First-principles data

compound	space group	theory	remark	result
B2 ScRu	Pm-3m	rev-vdW-DF2	-	volume of the conventional unit cell 32.55 Å³; number of formula units Z 1
Cs2PbSnCl6	P4/m, No. 83	PBEsol	-	volume of the unit cell (Z = 1) 337.4 Å³
Cs2KInCl6	R-3, No. 148	PBEsol	-	unit-cell volume (hexagonal axes, Z = 3) 967.0 Å³; volume per atom 32.23 Å³
Au2In2SeS3	Cm, No. 8	PBEsol	-	cell volume V 414.1 Å³; number of formula units Z 2
Ag2Hf2MnF14	C2/m	PBE+U	-	unit cell volume 578.4 Å³; number of atoms in the cell 38
CoAu3	Pm-3m	EAM (force field)	not the ground state	volume of the conventional unit cell 61.98 Å³; number of atoms in the cell 4
ordered Cd0.5Zn0.5Ga2O4	C2/m, No. 12	PBE	-	cell volume V (28 atoms) 317.6 Å³
Ca3Cu2Zn7	R-3m, No. 166	r2SCAN	-	cell volume V (hexagonal axes) 640.1 Å³; number of formula units Z 3
CuC5N3H4S	P2_1, No. 4	r2SCAN+D3(BJ)	-	conventional cell volume (Z = 2) 312.1 Å³
NbGe2	P6222	r2SCAN+rVV10	-	volume of the unit cell (9 atoms) 144.3 Å³
HfZrTa2V4Ge4	I4mm, No. 107	SCAN	-	unit cell volume 375.5 Å³; number of formula units Z 2
La3Cu2AgIn3	P-62m, No. 189	r2SCAN	-	unit-cell volume 219.0 Å³; number of atoms in the cell 9
Ru11Rh	Pmm2, No. 25	rVV10	-	cell volume (Z = 1) 169.7 Å³
TlGeBr3	R3c	r2SCAN	-	volume of the unit cell (hexagonal axes) 1075 Å³; number of formula units Z 6
Cr2MoO6	P42/mnm	r2SCAN+U	-	unit cell volume (18 atoms) 185.8 Å³
La2TiScO6	P4/mmm, No. 123	SevenNet-0 (machine-learned potential)	-	volume of the unit cell (10 atoms) 128.9 Å³
ordered Ba0.5Sr0.5Sc2O4	P-31m, No. 162	MACE-MPA-0 (machine-learned potential)	-	volume of the unit cell (14 atoms) 240.2 Å³; volume per atom 17.15 Å³
ordered Mg0.75Cd0.25S0.75Se0.25	Cm, No. 8	PBEsol	-	volume of the unit cell (16 atoms) 382.8 Å³
TlPbI3	Cmcm, No. 63	PBEsol	-	unit cell volume (20 atoms) 792.8 Å³
InGaSeTe	P4/mbm, No. 127	MACE-MPA-0 (machine-learned potential)	-	unit-cell volume 469.6 Å³; number of formula units Z 4; volume per atom 29.35 Å³
V3Ag2	Fmmm, No. 69	HSE06	-	volume of the unit cell 300.0 Å³; number of formula units Z 4; volume per atom 15.00 Å³
FeSi6P4	P1	r2SCAN	-	volume of the conventional unit cell 183.1 Å³; number of formula units Z 1
Sc2SeS2	Immm, No. 71	HSE06+D3	-	volume of the conventional unit cell 216.0 Å³; number of atoms in the cell 10; volume per atom 21.60 Å³
SrCdAg5	I-4m2, No. 119	TM	-	cell volume 283.9 Å³; number of atoms in the cell 14; volume per atom 20.28 Å³